Computed values

Within DFT (r2SCAN), monoclinic InAl$_{2}$SnS$_{6}$ (space group No. 15) is found to have an elastic constant (C46) of 12.3 GPa.